DFT-r2SCAN run on orthorhombic CaOs4Si2 (Cmmm, No. 65) finished: color coordinate L* = 78, CIE a* = 1, colour coordinate b* = -4, C* = 5
r2SCAN+rVV10 run on monoclinic Cu2CdSnTe3Se (Cm, No. 8) finished: effective mass of holes at 15° to the bc-plane normal = 0.32 m₀, m* of holes at 15° from the c-axis = 0.67 m₀, hole effective mass along the b axis = 1.3 m₀
r2SCAN+U run on trigonal BaNi(PO4)2 (P-3, No. 147), at 600 kelvin finished: median group velocity of heat-carrying phonons along the direction of lowest thermal conductivity = 2.3 km s⁻¹, median τ_ph (heat carriers, lowest-κ direction) = 4.6 ps
r2SCAN+rVV10 run on amorphous Si29Ge8Se63 (remark: a learned potential made the glass) finished: density = 3.383 g/cc, elastic modulus (E) = 12.732 GPa, mean coordination number = 2.717, average bond distance = 2.331 angstrom, energy of formation from the elements = -0.348 eV atom⁻¹